DFT results

Within r2SCAN meta-GGA, LaNi₅Ge₃ (space group Cmcm, orthorhombic) is found to have a unscreened plasma energy of free electrons of 2.60 eV, a least unscreened plasma energy over polarisations of 2.37 eV, a lowest plasmon of 15.80 eV, a plasmonic quality −ε1/ε2 at 633 nm of 0.20, a sunlight absorbed by an opaque piece of 43 % and a daylight through a 10 nm film of 30 %.
Within r²SCAN+rVV10, Pt3Bi4Te2 (space group P31m) is found to have a reflectance (450 nm) of 62 %, a reflectance (550 nm) of 57 %, a reflectance (633 nm) of 56 % and a reflectance (650 nm) of 58 %.
Si₀.₅₉Al₀.₄₁O₀.₆₅N₀.₇₆ glass was studied in r²SCAN+rVV10 (remark: a learned potential made the glass), where its density equals 2.992 g/cm³, its Young's modulus equals 191.238 GPa, its mean coordination of the cations equals 4.098, its mean bond length equals 1.759 Å and its formation energy equals -1.981 eV/atom.
Within r2SCAN meta-GGA, Sc₅Pd₉Si₇ (space group P6̄, hexagonal) is found to have an elastic constant (C11) of 238 GPa, an elastic constant (C12) of 109 GPa, an elastic constant (C13) of 113 GPa, an elastic constant (C33) of 209 GPa and an elastic constant (C44) of 82.4 GPa.
NiSnSb (space group Pmn21) was studied in r2SCAN meta-GGA, where its bulk modulus equals 90 GPa.
Within r2SCAN meta-GGA, PdNiIn₂ (space group P4/mmm, tetragonal) is found to have a lattice constant a of 3.162 Å, a lattice constant c of 6.511 Å, a density of 10.07 g/cm³ and a mean distance to the nearest neighbour of 2.739 Å.
ScGa₂ on top of N-terminated diamond(001) was studied in r2SCAN meta-GGA, where its interface energy equals 2.19 J/m².
Within r²SCAN+rVV10, an ε-InSe(101̄2) slab (remark: may be polar) is found to have a surface energy of 0.68 J/m².
Within r²SCAN+rVV10, In₂S₅ (space group Cc, monoclinic) is found to have a volume of 23.6 Å³ per atom.
Within r2SCAN meta-GGA, HfFe₂Si₂ (space group Pbcm, orthorhombic) is found to have a density of 8.75 g/cm³, an energy above competing phases of -14 meV/atom, a cohesive energy of 5.54 eV/atom and a states at Fermi level of 0.49 per eV per atom.
La₁₀C₂O₃N₅ (space group C2/m, monoclinic) was studied in r²SCAN+rVV10, where its energy of formation equals -1.80 eV per atom.
a TiN(100)/InGaP₂(100) [zincblende (110)] stack was studied in r²SCAN+rVV10, where its shortest distance across equals 2.66 Å and its interface dipole equals -1.74 eV.
La₂Pd₂Ag (space group P4/mbm, tetragonal) was studied in r2SCAN meta-GGA, where its interband ε2 (0.5 eV) equals 57, its interband ε2 (0.75 eV) equals 58, its interband ε2 (1 eV) equals 37, its interband ε2 (1.25 eV) equals 21, its interband ε2 (1.5 eV) equals 17 and its interband ε2 (2 eV) equals 13.
Within r²SCAN+D3(BJ), Cd₂Zn₃Ga₃ (space group R32, rhombohedral) (+3% biaxial strain parallel to (0001), zero out-of-plane strain) is found to have a calculated band gap of 0.00 eV.
A Pm substitutional on Na (Pm_Na) in KNaLaNbO₅ (space group P4/nmm, tetragonal) was studied in r²SCAN with HSE06 band edges, where its unpaired electrons outside 4f shells (charge +2) equals 0.00, its unpaired electrons outside 4f shells (charge +1) equals 1 and its unpaired electrons outside 4f shells (charge 0) equals 0.00.
Hf2Nb7V2Tc (space group P4/mmm) was studied in r2SCAN meta-GGA, where its volume equals 17.6 Å³ per atom.
a TiS₃(101̄)/Ga₂AsP(100) [zincblende (110)] stack was studied in r²SCAN+rVV10, where its work of separation equals 0.54 J/m², its shortest distance across equals 2.12 Å and its interface dipole equals 0.60 eV.
Sr₂CdPuO₆ (space group P2₁/c, monoclinic) was studied in r2SCAN meta-GGA, where its energy above hull equals 10 meV/atom, its cohesive energy equals 5.19 eV/atom, its density equals 7.07 g/cm³ and its formation energy with spin-orbit coupling equals -2.754 eV/atom.
Ge₄C (space group R3m, rhombohedral) (ε_biax = +1% in the (0001) plane) was studied in r2SCAN meta-GGA, where its lowest optical phonon at the zone centre (negative if imaginary) equals 54.20 cm⁻¹.
Within r2SCAN meta-GGA, YMn3Si2 (space group C2/m) is found to have a states at the Fermi level per eV per atom of its element (Y 4d) of 0.73, a states at the Fermi level per eV per atom of its element (Mn 3d) of 0.82 and a states at the Fermi level per eV per atom of its element (Si 3p) of 0.22.
Within PBEsol+DMFT, Fe₄CoIn₂ (space group R3̄m, rhombohedral) (uniaxial strain ε = -0.75% along [0001]) is found to have a largest lasting moment of a d shell in the paramagnet of 2.158 μB and a largest instantaneous moment of a d shell of 2.515 μB.
Within r2SCAN meta-GGA, an isolated P solute atom in Y₃Cu₄Ge₄ (space group Immm, orthorhombic) (remark: it replaces Ge; with a chemical potential of -0.69 eV for the replaced atom) is found to have a heat of solution from its element of -1.46 eV.
HfNi2Si2 (space group I4/mmm) was studied in r2SCAN meta-GGA, where its wavelength (dip in reflectance) equals 480 nm and its reflectance (dip in reflectance) equals 39 %.
Tl2RhF6 (space group Fm-3m) (-1% uniaxial strain along [110]) was studied in GGA-PBEsol, where its net moment equals 0.11 μB per atom.
Within rVV10, an isolated sheet of Li₂UBr₆ (space group P3̄1c, trigonal) (number of layers: 2) (remark: not the ground state; doubtful) is found to have a cleavage energy of 0.25 J/m².
CsNa2Be6(BO3)5 (space group C2) (at 300 K) was studied in r2SCAN meta-GGA, where its lattice thermal conductivity within one 100 nm grain (a) equals 1.4 W/(m K) and its lattice thermal conductivity within one 100 nm grain (c) equals 1.7 W/(m K).
Ag₂SnTe₃ (space group Cmc2₁, orthorhombic) was studied in GGA-PBEsol, where its volume equals 32.4 Å³ per atom.
Ca₂NiRuSn₄ (space group Amm2, orthorhombic) was studied in r2SCAN meta-GGA, where its colour CIELAB (L*) equals 74, its colour CIELAB (a*) equals -1, its colour CIELAB (b*) equals -1 and its colour CIELAB (C*) equals 1.
Within HSE06 hybrid DFT, a Ni substitutional on W (Ni_W) in Ca₃WO₆ (space group R3̄, rhombohedral) (Wyckoff position 3a (0, 0, 0)) is found to have a transition level above valence band (+1/-1) of 1.40 eV, a transition level below conduction band (+1/-1) of 3.48 eV, a transition level above valence band (-1/-2) of 1.63 eV, a transition level below conduction band (-1/-2) of 3.24 eV, a transition level above valence band (-2/-3) of 3.82 eV and a transition level below conduction band (-2/-3) of 1.05 eV.
Within r²SCAN+rVV10, Ca2Bi2Se5 (space group P-3m1) (at 600 K) is found to have a frequency below which heat is carried in 100 nm grains (50%) of 46 cm-1 and a frequency below which heat is carried in 100 nm grains (90%) of 129 cm-1.
Within phonons at Γ and the response to a field (r²SCAN), ZrSnTe3 (space group Fddd) (temperature: 600, bands: hse06, carriers: holes, doping: 19) is found to have a static permittivity, as AMSET was given it of 32.7.
Within r2SCAN meta-GGA, Li₂B₁₀H₁₀ (space group P6₄22, hexagonal) is found to have an elastic constant (C11) of 29.3 GPa, an elastic constant (C12) of 9.3 GPa, an elastic constant (C13) of 11.5 GPa, an elastic constant (C33) of 43.7 GPa and an elastic constant (C44) of 5.9 GPa.